Formula & Space group & Functional & Result \\
\hline
Nb2O5 & Pmmn & r2SCAN+rVV10 & unit cell volume (Z = 2) 195.0 Å³ \\
τ-phase Tm₂Ni₂₁B₆ & - & r2SCAN meta-GGA & unit cell volume (116 atoms) 1172 Å³ \\